[r2SCAN] KLaSiSe4 in P2_1, No. 4: unit cell volume = 417.3 Å³, number of atoms in the cell = 14
[rev-vdW-DF2] PbGeCl2I2 in R-3m, No. 166: cell volume V (hexagonal axes) = 599.2 Å³, number of formula units Z = 3
[MACE-MPA-0 (machine-learned potential)] Hf4Sn2Bi3Sb3 in Fmm2: cell volume = 1197 Å³, number of formula units Z = 4
[MACE-MPA-0 (machine-learned potential)] LiZrPdGa in P-43m, No. 215: cell volume V (Z = 4) = 254.1 Å³, volume per atom = 15.88 Å³